DFT results

CuPd(110) on Nb2O5(111) (B-type pentoxide structure); r²SCAN+rVV10; interfacial distance: 1.80 Å
Ir(001)/Li3PO4(110) (lithiophosphate type); r²SCAN+rVV10; interfacial distance: 2.23 Å
Ta(110)/WSi2(101) (molybdenum disilicide type); r²SCAN+rVV10; interfacial distance: 1.93 Å
Ni(001)/MgWO4(010) (wolframite type); r²SCAN+rVV10; interfacial distance: 1.92 Å
Cu(111)/Sr2TiO4(001) (K2NiF4 type); r²SCAN+rVV10; interfacial distance: 2.58 Å
monolayer GeSe on NbN(100); r²SCAN+rVV10 (remark: the sheet didn't stay whole); interlayer distance: 2.84 Å; contact work function: 3.18 eV
Ni(001)/SiC(110) (zinc blende structure); r²SCAN+rVV10; interfacial distance: 1.72 Å
Ti(0001)/TiO2(101) (anatase structure); r²SCAN+rVV10; interfacial distance: 1.06 Å
IrTe2/single-layer TiS3; r²SCAN+rVV10; interlayer distance: 3.26 Å; contact work function: 5.16 eV
Sb(0001) on TiO2(110) (brookite structure); r²SCAN+rVV10; interfacial distance: 2.50 Å